r2SCAN predicts that L21 Fe$_{2}$TaGa has an abs(m$_{spin}$) on Fe (SOC) of 1.98 μB.

r2SCAN gives NiIr$_{5}$Ga$_{4}$ (space group No. 123) an abs(m$_{spin}$) on Ni (SOC) of 1.04 μB and a net spin magnetic moment including spin–orbit interaction of 1.66 μB per formula unit.

r2SCAN gives BiCuIrO$_{5}$ (space group No. 9) an abs(m$_{spin}$) on Cu (SOC) of 0.47 μB and an abs(m$_{spin}$) on Ir (SOC) of 0.28 μB.

r²SCAN+rVV10 gives Cs$_{2}$YPaSe$_{4}$ (space group No. 10) an abs(m$_{spin}$) on Pa (SOC) of 1.22 μB.

r2SCAN predicts that CuTa2O6 (space group C2/m) has an abs(m$_{spin}$) on Cu (SOC) of 0.68 μB.

r²SCAN+rVV10 gives Tl$_{2}$CePuS$_{4}$ (space group No. 10) an abs(m$_{spin}$) on Ce (SOC) of 0.97 μB and an abs(m$_{spin}$) on Pu (SOC) of 4.53 μB.

r2SCAN predicts that UPt (space group No. 63) has an abs(m$_{spin}$) on U (SOC) of 2.08 μB.

r²SCAN+rVV10 predicts that Ba$_{2}$ThUS$_{6}$ (space group No. 14) has an abs(m$_{spin}$) on U (SOC) of 1.76 μB and a net spin magnetic moment including spin–orbit interaction of 1.88 μB per formula unit.

r2SCAN gives Hf6FeIn2 (space group P-62m) an abs(m$_{spin}$) on Fe (SOC) of 1.35 μB.

r2SCAN predicts that PuWB$_{3}$ (space group No. 11) has an abs(m$_{spin}$) on Pu (SOC) of 4.10 μB.

r2SCAN predicts that RhPd$_{4}$Pt$_{5}$ (space group No. 123) has an abs(m$_{spin}$) on Rh (SOC) of 0.86 μB, an abs(m$_{spin}$) on Pd (SOC) of 0.14 μB and a net spin magnetic moment including spin–orbit interaction of 2.26 μB per formula unit.

r2SCAN predicts that Yb$_{2}$Cu(BO$_{3}$)$_{2}$ (space group No. 12) has an abs(m$_{spin}$) on Yb (SOC) of 0.32 μB and a net spin magnetic moment including spin–orbit interaction of 0.75 μB per formula unit.

r²SCAN+U gives CuPtO$_{4}$ (space group No. 14) an abs(m$_{spin}$) on Cu (SOC) of 0.93 μB, an abs(m$_{spin}$) on Pt (SOC) of 0.29 μB and a net spin magnetic moment including spin–orbit interaction of 2.85 μB per formula unit.

r2SCAN predicts that SrGaOsO$_{6}$ (space group No. 149) has an abs(m$_{spin}$) on Os (SOC) of 0.34 μB.

r²SCAN+rVV10 predicts that InGa$_{4}$Te$_{7}$ (space group No. 31) has an abs(m$_{spin}$) on In (SOC) of 0.17 μB.

r2SCAN gives FeIr$_{6}$Ga (space group No. 123) an abs(m$_{spin}$) on Fe (SOC) of 3.19 μB and a net spin magnetic moment including spin–orbit interaction of 3.66 μB per formula unit.

r2SCAN predicts that PbVTeO$_{6}$ (space group No. 163) has an abs(m$_{spin}$) on V (SOC) of 0.78 μB.

r²SCAN+rVV10 gives AsBrGd2I (space group P3m1) an abs(m$_{spin}$) on Gd (SOC) of 7.02 μB.

r²SCAN+U predicts that Cl6K2RbU (space group R3) has an abs(m$_{spin}$) on U (SOC) of 2.62 μB and a net spin magnetic moment including spin–orbit interaction of 2.90 μB per formula unit.

r2SCAN predicts that FeRh$_{2}$Pt$_{6}$ (space group No. 136) has an abs(m$_{spin}$) on Fe (SOC) of 3.50 μB, an abs(m$_{spin}$) on Rh (SOC) of 0.49 μB, an abs(m$_{spin}$) on Pt (SOC) of 0.20 μB and a net spin magnetic moment including spin–orbit interaction of 5.48 μB per formula unit.

r2SCAN gives Ti$_{2}$AuZn$_{3}$ (space group No. 69) an abs(m$_{spin}$) on Ti (SOC) of 0.75 μB.

r2SCAN gives WNiIr$_{2}$ (space group No. 47) an abs(m$_{spin}$) on Ni (SOC) of 0.17 μB and a net spin magnetic moment including spin–orbit interaction of 0.20 μB per formula unit.

r2SCAN predicts that FePt$_{6}$Zn$_{5}$ (space group No. 71) has an abs(m$_{spin}$) on Fe (SOC) of 3.43 μB.

r²SCAN+U predicts that Ti2Sn(PO4)3 (space group R-3c) has an abs(m$_{spin}$) on Ti (SOC) of 0.38 μB and a net spin magnetic moment including spin–orbit interaction of 1.00 μB per formula unit.

r2SCAN predicts that Hf4TiZn (space group P4/mmm) has an abs(m$_{spin}$) on Ti (SOC) of 1.22 μB.

r2SCAN gives K$_{3}$Sr$_{2}$PtO$_{6}$ (space group No. 12) an abs(m$_{spin}$) on Pt (SOC) of 0.13 μB.

r²SCAN+rVV10 gives MnFe$_{2}$Te$_{3}$ (space group No. 11) an abs(m$_{spin}$) on Mn (SOC) of 3.95 μB.

r²SCAN+U predicts that CsInPu$_{2}$Cl$_{8}$ (space group No. 10) has an abs(m$_{spin}$) on Pu (SOC) of 4.53 μB.

r²SCAN+U+rVV10 predicts that RbMgVI$_{6}$ (space group No. 5) has an abs(m$_{spin}$) on V (SOC) of 2.02 μB and a net spin magnetic moment including spin–orbit interaction of 2.01 μB per formula unit.

r2SCAN predicts that Tl$_{3}$Cr$_{2}$VSe$_{6}$ (space group No. 12) has an abs(m$_{spin}$) on Cr (SOC) of 3.01 μB, an abs(m$_{spin}$) on V (SOC) of 2.07 μB and a net spin magnetic moment including spin–orbit interaction of 8.15 μB per formula unit.

r2SCAN gives V$_{6}$FePt (space group No. 200) an abs(m$_{spin}$) on Fe (SOC) of 2.04 μB.

r²SCAN+rVV10 predicts that RbNpCl$_{5}$ (space group No. 15) has an abs(m$_{spin}$) on Np (SOC) of 2.68 μB.